First-principles data

According to r²SCAN+rVV10, Y₄Ca₂Sb₃N₂ (space group I4/mmm) has a mean Bader basin volume (Ca) of 15.1 Å³, a mean Bader basin volume (Y) of 15.7 Å³, a mean Bader basin volume (Sb) of 47.6 Å³ and a mean Bader basin volume (N) of 18.4 Å³. According to r²SCAN+U, PuScKBr₆ (space group P-31c) has a mean Bader basin volume (K) of 23.1 Å³, a mean Bader basin volume (Sc) of 10.9 Å³, a mean Bader basin volume (Pu) of 24.4 Å³ and a mean Bader basin volume (Br) of 42.9 Å³. At the r2SCAN level, Sc3Ni2Ge4 (space group C2/m) shows a mean Bader basin volume (Sc) of 11.4 Å³, a mean Bader basin volume (Ni) of 14.1 Å³ and a mean Bader basin volume (Ge) of 21.6 Å³. At the r²SCAN+rVV10 level, CsLiUTe3 (space group Cmcm) shows a mean Bader basin volume (Cs) of 39.3 Å³, a mean Bader basin volume (Li) of 3.8 Å³, a mean Bader basin volume (U) of 23.2 Å³ and a mean Bader basin volume (Te) of 50.0 Å³. According to r²SCAN+rVV10, AuRb₅Sb₂ (space group R-3m) has a mean Bader basin volume (Rb) of 31.9 Å³, a mean Bader basin volume (Au) of 39.6 Å³ and a mean Bader basin volume (Sb) of 59.5 Å³. According to r2SCAN, Zn₄Pd₃Sc₂ (space group C2/m) has a mean Bader basin volume (Sc) of 10.4 Å³, a mean Bader basin volume (Pd) of 19.7 Å³ and a mean Bader basin volume (Zn) of 15.0 Å³. At the r²SCAN+rVV10 level, Ag(NH3)Br (space group P21/m) shows a mean Bader basin volume (Ag) of 21.1 Å³, a mean Bader basin volume (N) of 15.1 Å³, a mean Bader basin volume (H) of 3.6 Å³ and a mean Bader basin volume (Br) of 33.2 Å³. According to r2SCAN, ZnIrLa₄ (space group F-43m) has a mean Bader basin volume (La) of 28.6 Å³, a mean Bader basin volume (Ir) of 31.3 Å³ and a mean Bader basin volume (Zn) of 29.6 Å³. According to r2SCAN, SrMgPdGa (space group R3m) has a mean Bader basin volume (Sr) of 22.7 Å³, a mean Bader basin volume (Mg) of 8.2 Å³, a mean Bader basin volume (Pd) of 36.1 Å³ and a mean Bader basin volume (Ga) of 32.3 Å³. According to r2SCAN, LaAu5 (space group F-43m) has a mean Bader basin volume (La) of 20.0 Å³ and a mean Bader basin volume (Au) of 20.5 Å³. According to r²SCAN+U, Li3SnV4O12 (space group P1) has a mean Bader basin volume (Li) of 3.0 Å³, a mean Bader basin volume (Sn) of 9.9 Å³, a mean Bader basin volume (V) of 6.9 Å³ and a mean Bader basin volume (O) of 12.6 Å³. According to r²SCAN+rVV10, GaAlF4 (space group C2/m) has a mean Bader basin volume (Ga) of 22.3 Å³, a mean Bader basin volume (Al) of 3.0 Å³ and a mean Bader basin volume (F) of 13.2 Å³. According to r2SCAN, sodium yttrium borohydride (NaY(BH₄)₄) (space group Cmcm) has a mean Bader basin volume (Na) of 10.6 Å³, a mean Bader basin volume (Y) of 13.6 Å³, a mean Bader basin volume (B) of 4.0 Å³ and a mean Bader basin volume (H) of 11.2 Å³. At the r²SCAN+rVV10 level, C₉H₁₀AsNO₄ (space group P-1) shows a mean Bader basin volume (C) of 10.2 Å³, a mean Bader basin volume (H) of 4.9 Å³, a mean Bader basin volume (As) of 9.0 Å³, a mean Bader basin volume (O) of 17.7 Å³ and a mean Bader basin volume (N) of 13.5 Å³. According to r2SCAN, Mo₅B₂As (space group I4/mcm) has a mean Bader basin volume (Mo) of 13.7 Å³, a mean Bader basin volume (B) of 9.0 Å³ and a mean Bader basin volume (As) of 16.1 Å³. According to r²SCAN+U, Ag2Co2F7 (space group I41/amd) has a mean Bader basin volume (Ag) of 17.7 Å³, a mean Bader basin volume (Co) of 8.5 Å³ and a mean Bader basin volume (F) of 12.8 Å³. According to r2SCAN, RuSmSi (space group P4/nmm) has a mean Bader basin volume (Sm) of 21.2 Å³, a mean Bader basin volume (Ru) of 18.6 Å³ and a mean Bader basin volume (Si) of 20.1 Å³. According to r2SCAN, Cs2RhU3O12 (space group R-3m) has a mean Bader basin volume (Cs) of 39.8 Å³, a mean Bader basin volume (Rh) of 10.7 Å³, a mean Bader basin volume (U) of 14.3 Å³ and a mean Bader basin volume (O) of 15.7 Å³. According to r2SCAN, CaLa2Cu4Si4 (space group Immm) has a mean Bader basin volume (Ca) of 13.9 Å³, a mean Bader basin volume (La) of 21.5 Å³, a mean Bader basin volume (Cu) of 16.7 Å³ and a mean Bader basin volume (Si) of 21.5 Å³. According to r2SCAN, AmHfB₂O₆ (space group R-3c) has a mean Bader basin volume (Am) of 21.5 Å³, a mean Bader basin volume (Hf) of 9.9 Å³, a mean Bader basin volume (B) of 1.6 Å³ and a mean Bader basin volume (O) of 14.5 Å³. According to r2SCAN, Rb2HfF6 (space group P-3m1) has a mean Bader basin volume (Rb) of 24.7 Å³, a mean Bader basin volume (Hf) of 9.7 Å³ and a mean Bader basin volume (F) of 15.8 Å³. At the r²SCAN+rVV10 level, YbPSe4 (space group P-1) shows a mean Bader basin volume (Yb) of 15.8 Å³, a mean Bader basin volume (P) of 14.5 Å³ and a mean Bader basin volume (Se) of 31.6 Å³. At the r²SCAN+rVV10 level, CoLa₅Sb₂ (space group Pbam) shows a mean Bader basin volume (La) of 26.9 Å³, a mean Bader basin volume (Co) of 27.7 Å³ and a mean Bader basin volume (Sb) of 41.0 Å³. At the r2SCAN level, Al₄Cu₉La (space group I4/mcm) shows a mean Bader basin volume (La) of 21.9 Å³, a mean Bader basin volume (Cu) of 15.8 Å³ and a mean Bader basin volume (Al) of 8.8 Å³.